Computed values

r2SCAN+rVV10 predicts that the (0 1 0) surface of Cd3Te2Se in Cc, monoclinic (top layer Cd2TeSe, then Cd) has an azimuthally averaged tensile surface stress of 0.2 N/m.
r2SCAN+rVV10 gives the (0 0 1) surface of CuHg2GaSe4 in I-42m, tetragonal (top layer a half-occupied layer of Hg, then 2 Se) an azimuthally averaged tensile surface stress of 0.3 N/m.
r²SCAN gives the (1 0 2) surface of TiMnAl2 in P4/mmm, tetragonal (top layer TiMnAl2, then TiMnAl2) an azimuthally averaged tensile surface stress of 0.4 N/m.
r²SCAN predicts that the (001) surface of HoOs2Si2 in I4/mmm (ending in half a plane of Ho over Si) has an azimuthally averaged tensile surface stress of -0.6 N/m.
r²SCAN predicts that the (101) surface of PdGa5 in I4/mcm (ending in half a plane of Ga over Ga) has an azimuthally averaged tensile surface stress of 0.0 N/m.
r²SCAN gives the (2 0 1) surface of Y3HfAs4 in Cmmm, orthorhombic (top layer Y3HfAs4, then Y3HfAs4) an azimuthally averaged tensile surface stress of 1.6 N/m.
r2SCAN+rVV10 predicts that the (1 1 0) surface of In3AsSe2S in Pmn2_1, orthorhombic (top layer S, then InSe) has an azimuthally averaged tensile surface stress of 0.0 N/m.
r²SCAN gives the (10-14) surface of BeB12C2 in R-3m, rhombohedral (top layer a half-occupied layer of Be, then 3 B) an azimuthally averaged tensile surface stress of -0.5 N/m.
r²SCAN gives the (0 1 7) surface of Co4Ni3 in Immm, orthorhombic (top layer Co4Ni3, then Co4Ni3) an azimuthally averaged tensile surface stress of 2.0 N/m.
r²SCAN predicts that the (0 1 0) surface of V2B3 in Cmcm, orthorhombic (top layer V, then B) has an azimuthally averaged tensile surface stress of 2.8 N/m.
r2SCAN+rVV10 predicts that the (0 1 0) surface of MgZnSe2 in Cm, monoclinic (top layer MgZnSe2, then MgZnSe2) has an azimuthally averaged tensile surface stress of 0.3 N/m.
r²SCAN gives the (1 0 0) surface of LuNi2O4 in Fd-3m, cubic (top layer a half-occupied layer of Lu, then 2 O) an azimuthally averaged tensile surface stress of 1.2 N/m.